When RbZn2(BO3)Br2 [R32, No. 155] is calculated with DFT (r2SCAN), the mn* parallel to the (001) plane is 0.46 m_0 and the conduction-band effective mass along c is 0.43 m_0. We ran r²SCAN+U on In2GaVO6 [R3, No. 146] and found that its mn* parallel to the (001) plane is 0.31 m_0 and its conduction-band effective mass along c is 0.43 m_0. We ran r²SCAN+rVV10 on KDySe2 [R-3m, No. 166] and found that its mn* parallel to the (001) plane is 0.45 m_0 and its conduction-band effective mass along c is 0.71 m_0. When Sn5W8O22 [P6_3/m, No. 176] is calculated with r²SCAN+U, the mn* parallel to the (001) plane is 4.8 m_0 and the conduction-band effective mass along c is 1.6 m_0. When BaZnMnF7 [P21/c] is calculated with r²SCAN+U, the electron effective mass along a direction 2° from [101] is 3.7 m_0 and the electron m* (∥ b) is 25 m_0. We ran r²SCAN+rVV10 on Cs3CaMg2Cl9 [P-3m1, No. 164] and found that its mn* parallel to the (001) plane is 0.41 m_0 and its conduction-band effective mass along c is 0.47 m_0. When CaCr2(PO4)2 [P-1, No. 2] is calculated with r²SCAN+U, the electron effective mass along a direction 7° from [1−10] is 18 m_0 and the electron effective mass along a direction 26° from [11−1] is 38 m_0. We ran r²SCAN+rVV10 on Rb8As2Te [Immm, No. 71] and found that its electron m* (∥ b) is 0.21 m_0, its conduction-band effective mass along a is 0.21 m_0 and its conduction-band effective mass along c is 0.23 m_0. When C13H10BrF3N2O2 [P-1] is calculated with r²SCAN+rVV10, the electron effective mass at 15° from the normal to the ac plane is 3.9 m_0, the effective mass of electrons at an angle of 16° to the crystallographic a axis is 6.3 m_0 and the effective electron mass at 9° to the ab-plane normal is 25 m_0. We ran r²SCAN+rVV10 on CON6 [Pnma, No. 62] and found that its conduction-band effective mass along c is 1.8 m_0, its electron m* (∥ b) is 11 m_0 and its conduction-band effective mass along a is 35 m_0. When K6HF5 [C2/m, No. 12] is calculated with DFT (r2SCAN), the effective mass of electrons at an angle of 15° to the crystallographic a axis is 1.6 m_0, the electron m* (∥ b) is 1.8 m_0 and the effective electron mass at 15° to the ab-plane normal is 2.2 m_0. We ran r²SCAN+rVV10 on KNH2SeO3 [P21/c] and found that its electron m* (∥ b) is 0.57 m_0, its me* (⊥ bc) is 0.58 m_0 and its conduction-band effective mass along c is 0.65 m_0. When AsSeS [P2_1, No. 4] is calculated with r²SCAN+rVV10, the me* (⊥ bc) is 0.69 m_0, the conduction-band effective mass along c is 0.88 m_0 and the electron m* (∥ b) is 1.2 m_0. We ran r²SCAN+rVV10 on C18H13BrSe [P-1, No. 2] and found that its electron effective mass at 14° from the b axis is 6.6 m_0, its electron eff. mass (20° off the (100) normal) is 13 m_0 and its effective electron mass at 10° to the ab-plane normal is 45 m_0. We ran DFT (r2SCAN) on RbNTeO3F4 [P-1, No. 2] and found that its electron effective mass along a direction 9° from [1−11] is 3.6 m_0, its electron effective mass along a direction 15° from [1−1−1] is 12 m_0 and its electron effective mass along a direction 15° from [110] is 48 m_0. When PbCd2NpO6 [R3] is calculated with DFT (r2SCAN), the mn* parallel to the (001) plane is 5.1 m_0 and the conduction-band effective mass along c is 11 m_0.